tetragonal magnesium indium telluride [I-42m]; r2SCAN+rVV10; M_tot per f.u. 0.00 μ_B
tetragonal Sn2Nb2ZrSc2H8 [P4/mmm]; r2SCAN meta-GGA; magnetic moment 0.00 μB per formula unit
tetragonal Ca-Y-Ni-Ga compound CaYNiGa3 [P-4m2]; r2SCAN meta-GGA; total magnetic moment 0.00 μB/formula unit
trigonal yttrium manganese oxide (YMn2O6) [P-31m]; TPSS; magnetic moment 5.00 μB per formula unit
orthorhombic Mo-Ir-Pt compound MoIrPt [Pnma]; r2SCAN meta-GGA; total magnetic moment per formula unit 0.00 μB
orthorhombic titanium iron cobalt arsenide (Ti2FeCoAs2) [Immm]; r2SCAN meta-GGA; net magnetic moment 3.71 μB per formula unit
tetragonal Co3GeAl2 [P4/mmm]; DFT-LDA (remark: another spin order may be lower); magnetic moment 1.02 μB per formula unit
orthorhombic Mn-Pt-Au compound Mn2Pt3Au3 [Pmmm]; DFT (PBEsol) (remark: another spin order may be lower); net magnetic moment 9.16 μB per formula unit
rhombohedral manganese iron oxide (MnFeO3) [R3]; MS1; total magnetic moment 3.44 μB per formula unit
tetragonal BaGe2Te2Se3 [I41/amd]; r2SCAN+rVV10; total magnetic moment per formula unit 0.00 μB
cubic cesium vanadium lead bromide (Cs2VPbBr6) [Fm-3m]; HSE06 hybrid DFT (remark: other calculations of this phase find no net moment); net magnetic moment 3.0 μB per formula unit
KCdGeAs2 [P-1]; r2SCAN+rVV10; magnetic moment per formula unit 0.00 μB
tetragonal manganese rhodium antimonide (MnRh2Sb) [I4/mmm]; DFT (PBEsol); net moment per formula unit 4.16 μB
BaCu3O4 [Cmmm]; sX-LDA (remark: doubtful; other calculations of this phase find no net moment); magnetic moment 1.00 μB/formula unit
antiperovskite Sr3SbN; r2SCAN meta-GGA; magnetic moment 0.00 μB/formula unit
γ-MgH2 [Pbcn]; r2SCAN+rVV10; net moment 0.00 μB/formula unit